Simulation summary

We ran LDA on Hf2Sn (Cmmm, no. 65) ((100) biaxial strain, ε = +1%) and found that its density of states within about 0.2 eV of the Fermi energy is 0.653 states/eV per atom, its strain energy per atom is 1.936 meV per atom and its average in-plane normal stress (+ tensile, − compressive) is 1.357 GPa. When Ba2Fe2As2N (C2/m, no. 12) is calculated with r²SCAN, the Vzz(As) is -2.04 ×10²¹ V/m², the quadrupole asymmetry parameter for arsenic is 0.89, the magnitude of the As quadrupole coupling constant is 15.3 MHz, the highest zero-field quadrupole resonance frequency of the As nuclei is 8.61 MHz, the Vzz(N) is -1.46 ×10²¹ V/m² and the quadrupole asymmetry parameter for nitrogen is 0.07. We ran r²SCAN shifted to the HSE06 gap on CsKTcO4 (P21/m) and found that its calculated energy difference ΔE (absorption onset minus band gap) is 0.05 eV, its energy at which direct absorption first reaches 10 per micrometre is 5.38 eV, its coefficient of direct absorption for 589 nm light is 0.00 per μm and its η_max of an ideal 0.5 μm thick solar cell (direct transitions only) is 10.6 %. When stannite Cu2CdSnS4 (I-42m, no. 121) (-1% axial strain in the [110] direction) is calculated with PBEsol, the volume per atom is 20.7 Å³ per atom. When a pair made of an O vacancy and a S dopant on an O site (V_O–S_O) in alpha-quartz SiO2 (P3_221, no. 154) is calculated with HSE06 (remark: S_O–v_O(-2) has rearranged away from the named sites; the host may rearrange around S_O–v_O(-2)), the net magnetic moment of the defect with charge -2 is 0 Bohr magnetons. When YbMoO4Cl (P-1, no. 2) (temperature: 300 K) is calculated with r²SCAN, the frequency ω at which the normalized cumulative κL reaches 50% is 41 1/cm and the frequency ω at which the normalized cumulative κL reaches 90% is 170 1/cm. We ran rigid-ion Morse (force field) on NiCr2SnO6 (R3, no. 146) and found that its minimum optical phonon frequency ω_min at the Γ point (imaginary modes negative) is 184.9 1/cm. When SiTe2(0001) on monoclinic BiVO4(110) is calculated with r²SCAN+rVV10 with HSE06 band edges (remark: this method failed a lab check: a barrier's change between two metals on one substrate), the n-type SBH is 1.63 eV and the p-type SBH is 1.51 eV. When Dy3FeO6 (Cmc2_1, no. 36) is calculated with r²SCAN+U, the average Bader volume of Dy is 13.3 Å^3, the average Bader volume of Fe is 10.0 Å^3 and the average Bader volume of O is 13.8 Å^3. We ran r²SCAN on BaVO3Cl (Pnma, no. 62) (temperature: 600 K) and found that its κ_lat is 1.4 W m⁻¹ K⁻¹, its lattice thermal conductivity without isotope scattering is 1.4 W m⁻¹ K⁻¹, its lattice thermal conductivity κL for 100 nm grains is 1.3 W m⁻¹ K⁻¹, its phononic thermal diffusivity is 0.63 mm²/s, its volumetric specific heat at constant volume is 2.26 MJ/(m³ K) and its heat-capacity-weighted anharmonic linewidth (% of frequency) is 6.2. When Sr2LaSb2 (P-3m1, no. 164) is calculated with r²SCAN+rVV10, the lightness (L*) is 69, the a* value is -3, the b* coordinate in CIELAB colour space is 6 and the C* is 6. We ran r²SCAN+rVV10 on Tl2Pb3UTe6 (C2/m, no. 12) and found that its E_f is -0.58 eV/atom. When Nb4GaGe (P4/mcc, no. 124) is calculated with r²SCAN (remark: metallic, and in good metals electrons carry most of the heat), the Pugh's ratio B/G is 1.86, the compressional wave velocity is 6.15 km s⁻¹, the speed of sound (transverse waves) is 3.44 km s⁻¹, the average sound speed v_avg is 3.83 km s⁻¹, the Debye temperature θD is 443 K and the minimum phonon thermal conductivity is 1.1 W m⁻¹ K⁻¹. We ran r²SCAN+D3(BJ) on MoNbSe4 (Pmma) and found that its E_f is -0.86 eV/atom. We ran r²SCAN on PdAs2O6 (P-31m, no. 162) (temperature: 600 K) and found that its frequency ω at which the normalized cumulative κL reaches 50% is 91 1/cm and its frequency ω at which the normalized cumulative κL reaches 90% is 263 1/cm. When a neutral Sb vacancy (V_Sb) in hexagonal antiperovskite Ba3SbN (at the Sb-rich extreme) is calculated with r²SCAN+rVV10, the formation enthalpy is 4.32 eV.